{"compound": "InCa₂N", "space_group": "#63", "method": "r2SCAN with spin–orbit coupling", "remark": "The undoped crystal's own electrons and holes change the coefficient by 10 μV/K or more up to 10²¹ per cm³ at 300 K, up to 10²¹ at 600 K and up to 10²¹ at 900 K, and the second set's often at heavier doping and lower temperature too. Those values hang on the overlap, and on giving electrons and holes the same relaxation time. r2SCAN can close a real gap. HSE06 gives these bands no gap", "undoped conductivity σ divided by scattering time τ at room temperature [×10¹⁸ per Ω m s]": 140, "undoped conductivity σ divided by scattering time τ at 600 K [×10¹⁸ per Ω m s]": 140, "undoped conductivity σ divided by scattering time τ at 900 K [×10¹⁸ per Ω m s]": 140}
{"compound": "Sn₃Ba₅", "space_group": "#140", "method": "r2SCAN with spin–orbit coupling", "remark": "The undoped crystal's own electrons and holes change the coefficient by 10 μV/K or more up to 10²⁰ per cm³ at 300 K, up to 10²⁰ at 600 K and up to 10²¹ at 900 K, and the second set's often at heavier doping and lower temperature too. Those values hang on the overlap, and on giving electrons and holes the same relaxation time. r2SCAN can close a real gap. HSE06 gives these bands no gap", "intrinsic σ/τ along the a axis at room temperature [×10¹⁸ per Ω m s]": 17, "intrinsic σ/τ along the a axis at 600 K [×10¹⁸ per Ω m s]": 23, "intrinsic σ/τ along the a axis at 900 K [×10¹⁸ per Ω m s]": 28, "undoped electrical conductivity over relaxation time along the c axis at room temperature [×10¹⁸ per Ω m s]": 5.9, "undoped electrical conductivity over relaxation time along the c axis at 600 K [×10¹⁸ per Ω m s]": 6.3, "undoped electrical conductivity over relaxation time along the c axis at 900 K [×10¹⁸ per Ω m s]": 7.4}